Simulation summary

* monoclinic CaCo(PO4)2 (space group C2/m, No. 12): r2SCAN+U bulk modulus B 63 GPa
* rhombohedral La2PtTe (space group R-3m, No. 166): PBEsol bulk modulus B 65 GPa